DFT results

KBiF4 (space group Pnma) by DFT (r2SCAN) → volume of the conventional unit cell (24 atoms) 359.8 Å³
TiMoB2 (space group Pmc21) by DFT (r2SCAN) → volume of the conventional unit cell (Z = 2) 82.24 Å³, volume per atom 10.28 Å³
TiMo3Se8 (space group Imm2) by GFN1-xTB (tight binding) (remark: doubtful: it relaxed to a cell whose proportions differ from the given one's by over 8%) → volume of the conventional unit cell 481.8 Å³, number of formula units Z 2
Nb6CuAg3 (space group Amm2) by PET-OMat-S (machine-learned potential) → volume of the conventional unit cell 351.8 Å³, number of formula units Z 2
MgNb2C (space group Cm) by DFT (r2SCAN) → volume of the conventional unit cell 128.2 Å³, number of atoms in the cell 8
TlSiI3 (space group Pna21) by r2SCAN+rVV10 → volume of the conventional unit cell 746.0 Å³, number of atoms in the cell 20
BaAlGe (space group P-6m2) by DFT (r2SCAN) → volume of the conventional unit cell (Z = 1) 85.41 Å³
wurtzite indium(III) antimonide by DFT-PBE → volume of the conventional unit cell 147.4 Å³, number of atoms in the cell 4